monoclinic Na2Mn(SO4)2·2H2O in P21/c / r2SCAN+U / molar heat capacity at constant volume at 50 K: 61 J/(mol K) / molar heat capacity at constant volume at 100 K: 139 J/(mol K) / molar heat capacity at constant volume at 200 K: 226 J/(mol K) / molar heat capacity at constant volume at 298 K: 283 J/(mol K) / molar heat capacity at constant volume at 600 K: 374 J/(mol K) / molar heat capacity at constant volume at 1000 K: 418 J/(mol K)
tetragonal LaScPt2Zn in I-4m2 / DFT (r2SCAN) / energy above the ground-state hull: 45 meV per atom / cohesive energy of the solid: 5.23 eV per atom / N(E_F): 0.75 per eV per atom / γ_band: 8.85 mJ/(mol K²) / mass density: 10.19 g/cc / heat of formation with spin-orbit effects included: -1.056 eV per atom
orthorhombic InNbO3 in Pca21 / PET-MAD, harmonic, on a structure that the potential relaxed and DFT didn't / first phononic band gap edge ratio from a machine-learned interatomic potential (upper/lower, 1 when there is no gap): 1.08 / zero-point energy from a machine-learned potential: 55.7 meV per atom / MLIP vibrational entropy S_vib at 298 K: 127.0 J/(mol K)
glassy Co12Fe78Zr10 / DFT (r2SCAN) (remark: a learned potential made the glass; some cells are partly ordered) / vibrational entropy at 300 K: 3.64 k_B per atom / zero-point vibrational energy: 35.5 meV per atom
orthorhombic La4SnTeSe2 in Imma / r2SCAN+rVV10 / energy above the ground-state hull: 17 meV per atom / cohesive energy of the solid: 5.38 eV per atom / N(E_F): 0.40 per eV per atom / γ_band: 7.52 mJ/(mol K²) / mass density: 6.35 g/cc / heat of formation with spin-orbit effects included: -1.848 eV per atom
trigonal Rh3NiGa2 in P-3m1 / PBEsol+DMFT / electronic specific-heat coefficient γ: 26.712 mJ/(mol K²)
orthorhombic Ni2IO6 in Pnnm / r2SCAN+U, quasi-harmonic to first order, at constant pressure, with the electrons' part, if any / C_P (r²SCAN+U, T = 300 K): 171.9 J/(mol K)
K2LiVAs2 in Ibam / r2SCAN+rVV10 / energy above the ground-state hull: 0.0 meV per atom / cohesive energy of the solid: 3.10 eV per atom / N(E_F): 0.43 per eV per atom / γ_band: 6.12 mJ/(mol K²) / mass density: 3.23 g/cc
orthorhombic Co4Ni in Immm, (010) face, 7.0 Å film / PBEsol+DMFT / electronic specific-heat coefficient γ: 102.80 mJ/(mol K²)
tetragonal Sr2Pt3AuIn4 in P-4m2 / DFT (r2SCAN) / energy above the ground-state hull: 33 meV per atom / cohesive energy of the solid: 4.12 eV per atom / N(E_F): 0.44 per eV per atom / γ_band: 10.3 mJ/(mol K²) / mass density: 9.84 g/cc / heat of formation with spin-orbit effects included: -0.730 eV per atom
orthorhombic NbIrCo2 in Amm2 / PBEsol+DMFT / electronic specific-heat coefficient γ: 10.776 mJ/(mol K²)
cubic CaLa3Se4 in Pm-3m / r2SCAN+rVV10 / energy above the ground-state hull: 33 meV per atom / cohesive energy of the solid: 5.47 eV per atom / N(E_F): 0.47 per eV per atom / γ_band: 8.88 mJ/(mol K²) / mass density: 5.80 g/cc
cubic Zr3Ni20B6 in Fm-3m / DFT (r2SCAN) / molar heat capacity at constant volume at 50 K: 93 J/(mol K) / molar heat capacity at constant volume at 100 K: 310 J/(mol K) / molar heat capacity at constant volume at 200 K: 534 J/(mol K) / molar heat capacity at constant volume at 298 K: 621 J/(mol K) / molar heat capacity at constant volume at 600 K: 696 J/(mol K) / molar heat capacity at constant volume at 1000 K: 713 J/(mol K)
orthorhombic Ho3GaO6 in Cmc21 / DFT (r2SCAN) / molar heat capacity at constant volume at 50 K: 34 J/(mol K) / molar heat capacity at constant volume at 100 K: 86 J/(mol K) / molar heat capacity at constant volume at 200 K: 159 J/(mol K) / molar heat capacity at constant volume at 298 K: 197 J/(mol K) / molar heat capacity at constant volume at 600 K: 234 J/(mol K) / molar heat capacity at constant volume at 1000 K: 243 J/(mol K)
tetragonal Ti2AuGa2 in P4/mbm / DFT (r2SCAN) / energy above the ground-state hull: 31 meV per atom / cohesive energy of the solid: 4.17 eV per atom / N(E_F): 0.40 per eV per atom / γ_band: 4.70 mJ/(mol K²) / mass density: 8.81 g/cc / heat of formation with spin-orbit effects included: -0.492 eV per atom
cubic HfFeIrIn in F-43m, -1.2% biaxial strain in the (110) plane / PBEsol+DMFT / electronic specific-heat coefficient γ: 2.508 mJ/(mol K²)
ScTiAu4Ga2 in P4/mmm / DFT (r2SCAN) / energy above the ground-state hull: 82 meV per atom / cohesive energy of the solid: 4.00 eV per atom / N(E_F): 0.31 per eV per atom / γ_band: 5.84 mJ/(mol K²) / mass density: 12.38 g/cc / heat of formation with spin-orbit effects included: -0.503 eV per atom
rhombohedral Sc2MnAl3 in R-3m / DFT (r2SCAN) / energy above the ground-state hull: 0.0 meV per atom / cohesive energy of the solid: 4.18 eV per atom / N(E_F): 0.58 per eV per atom / γ_band: 8.16 mJ/(mol K²) / mass density: 3.53 g/cc
tetragonal SrPd2SiAs in I4mm / PBEsol+DMFT / electronic specific-heat coefficient γ: 4.550 mJ/(mol K²)
triclinic Sr4HfZr3O12 in P-1 / DFT (r2SCAN) / vibrational entropy at 50 K: 32 J/(mol K) / vibrational entropy at 100 K: 126 J/(mol K) / vibrational entropy at 200 K: 314 J/(mol K) / vibrational entropy at 298 K: 464 J/(mol K) / vibrational entropy at 600 K: 776 J/(mol K) / vibrational entropy at 1000 K: 1022 J/(mol K)
orthorhombic YNi3B in Imma / DFT (r2SCAN) / energy above the ground-state hull: 30 meV per atom / cohesive energy of the solid: 5.31 eV per atom / N(E_F): 0.51 per eV per atom / γ_band: 6.05 mJ/(mol K²) / mass density: 6.79 g/cc
hexagonal Mg2NiGa in P63/mmc / DFT (r2SCAN) / energy above the ground-state hull: 30 meV per atom / cohesive energy of the solid: 2.99 eV per atom / N(E_F): 0.30 per eV per atom / γ_band: 2.80 mJ/(mol K²) / mass density: 4.45 g/cc
L21-TiNi2Al / PBEsol+DMFT / electronic specific-heat coefficient γ: 10.232 mJ/(mol K²); vs observed: Sommerfeld coefficient 13.368 mJ/(mol K²) (Heusler)
monoclinic TaNb6Rh2 in C2/m / DFT (r2SCAN) / energy above the ground-state hull: 63 meV per atom / cohesive energy of the solid: 6.61 eV per atom / N(E_F): 0.72 per eV per atom / γ_band: 15.30 mJ/(mol K²) / mass density: 10.24 g/cc / heat of formation with spin-orbit effects included: -0.231 eV per atom
tetragonal Mg4NiAg3 in P4/mmm / DFT (r2SCAN) / energy above the ground-state hull: 29 meV per atom / cohesive energy of the solid: 2.68 eV per atom / N(E_F): 0.35 per eV per atom / γ_band: 6.64 mJ/(mol K²) / mass density: 5.88 g/cc
HfTaPS in Imm2 / r2SCAN, harmonic / upper bound of the lowest-frequency phonon gap divided by its lower bound (r²SCAN calculation, 1 without a gap): 1.60 / r2SCAN zero-point vibrational energy: 45.0 meV per atom / vibrational entropy S_vib at 298 K (r2SCAN): 102.8 J/(mol K)
tetragonal NbZn2In in P4/mmm / PBEsol+DMFT / electronic specific-heat coefficient γ: 2.512 mJ/(mol K²)
CsLiCl2 in C2/c / r2SCAN+rVV10 / vibrational entropy at 50 K: 30.4 J/(mol K) / vibrational entropy at 100 K: 68.4 J/(mol K) / vibrational entropy at 200 K: 121.2 J/(mol K) / vibrational entropy at 298 K: 156.8 J/(mol K) / vibrational entropy at 600 K: 223.2 J/(mol K) / vibrational entropy at 1000 K: 273.6 J/(mol K)
orthorhombic Al5P3S3 in Pmm2 / DFT (r2SCAN) / vibrational entropy at 50 K: 14 J/(mol K) / vibrational entropy at 100 K: 58 J/(mol K) / vibrational entropy at 200 K: 156 J/(mol K) / vibrational entropy at 298 K: 240 J/(mol K) / vibrational entropy at 600 K: 412 J/(mol K) / vibrational entropy at 1000 K: 548 J/(mol K)
Sn-substituted AuAl (4 of 12 Al sites) / DFT (r2SCAN) / excess volume relative to the pure elements: 1.75 % / energy of formation ΔE_f: -0.284 eV/atom / formation energy relative to competing phases: 0.050 eV/atom
rhombohedral Mg2Ni3Si in R-3m / DFT (PBEsol) / absolute entropy at 298.15 K: 154.62 J/(mol K)
Cs2CuAmBr6 in Fm-3m / r2SCAN+rVV10 / energy above the ground-state hull: 16 meV per atom / cohesive energy of the solid: 3.38 eV per atom / N(E_F): 0.40 per eV per atom / γ_band: 9.5 mJ/(mol K²) / mass density: 5.28 g/cc / heat of formation with spin-orbit effects included: -1.663 eV per atom